First-principles data

r2SCAN+rVV10 predicts that orthorhombic MnOSe (#62) (calculated at 300 K) has a cubic forces at classical thermal displacements percent of harmonic of 18, a four phonon percent of heat carrying phonons scattering of 4 and a tunnelling percent of conductivity of 0.00.

r²SCAN gives hexagonal LiTaO$_{2}$ (#194) (calculated at 300 K) a cubic forces at classical thermal displacements percent of harmonic of 12, a four phonon percent of heat carrying phonons scattering of 8 and a tunnelling percent of conductivity of 0.00.

r2SCAN+rVV10 predicts that SnTeSe (C2/m) (at 300 K) has a cubic forces at classical thermal displacements percent of harmonic of 21, a four phonon percent of heat carrying phonons scattering of 6 and a tunnelling percent of conductivity of 3.

r2SCAN+U+rVV10 gives hexagonal Cs$_{3}$Mo$_{2}$Br$_{9}$ (#194) (calculated at 300 K) a cubic forces at classical thermal displacements percent of harmonic of 23, a four phonon percent of heat carrying phonons scattering of 14 and a tunnelling percent of conductivity of 22.

r²SCAN gives triclinic Ni$_{2}$GaSeS$_{2}$ (#1) (calculated at 600 K) a cubic forces at classical thermal displacements percent of harmonic of 30, a four phonon percent of heat carrying phonons scattering of 22 and a tunnelling percent of conductivity of 14.

r2SCAN+rVV10 predicts that monoclinic NbS$_{2}$Cl$_{2}$ (#12) (calculated at 600 K) has a cubic forces at classical thermal displacements percent of harmonic of 21, a four phonon percent of heat carrying phonons scattering of 11 and a tunnelling percent of conductivity of 5.

r2SCAN+U gives triclinic Ni$_{9}$O$_{10}$ (#2) (calculated at 300 K) a cubic forces at classical thermal displacements percent of harmonic of 17 and a four phonon percent of heat carrying phonons scattering of 3.

r²SCAN gives hexagonal Ba$_{5}$(PO$_{4}$)$_{3}$Br (#176) (calculated at 300 K) a cubic forces at classical thermal displacements percent of harmonic of 15, a four phonon percent of heat carrying phonons scattering of 14 and a tunnelling percent of conductivity of 31.

r²SCAN gives tetragonal Bi$_{2}$PdO$_{4}$ (#130) (calculated at 300 K) a cubic forces at classical thermal displacements percent of harmonic of 17, a four phonon percent of heat carrying phonons scattering of 6 and a tunnelling percent of conductivity of 5.

r²SCAN gives wollastonite (CaSiO3) (P-1) (at 600 K) a cubic forces at classical thermal displacements percent of harmonic of 20, a four phonon percent of heat carrying phonons scattering of 16 and a tunnelling percent of conductivity of 31.

r2SCAN+U gives DyFeO3 (Pnma) (at 300 K) a cubic forces at classical thermal displacements percent of harmonic of 14, a four phonon percent of heat carrying phonons scattering of 9 and a tunnelling percent of conductivity of 8.

r2SCAN+rVV10 gives orthorhombic HgCdSe$_{2}$ (#31) (calculated at 300 K) a cubic forces at classical thermal displacements percent of harmonic of 27, a four phonon percent of heat carrying phonons scattering of 44 and a tunnelling percent of conductivity of 17.

r2SCAN+rVV10 predicts that monoclinic Mg$_{2}$Sn$_{2}$As$_{3}$P (#5) (calculated at 300 K) has a cubic forces at classical thermal displacements percent of harmonic of 19, a four phonon percent of heat carrying phonons scattering of 9 and a tunnelling percent of conductivity of 1.

r2SCAN+U predicts that orthorhombic NaFeF$_{3}$ (#63) (calculated at 300 K) has a cubic forces at classical thermal displacements percent of harmonic of 24, a four phonon percent of heat carrying phonons scattering of 18 and a tunnelling percent of conductivity of 24.

r2SCAN+rVV10 predicts that orthorhombic K$_{2}$NaInAs$_{2}$ (#72) (calculated at 300 K) has a cubic forces at classical thermal displacements percent of harmonic of 24, a four phonon percent of heat carrying phonons scattering of 9 and a tunnelling percent of conductivity of 7.

r²SCAN predicts that monoclinic Sm(SO$_{4}$)(OH) (#14) (calculated at 300 K) has a cubic forces at classical thermal displacements percent of harmonic of 14.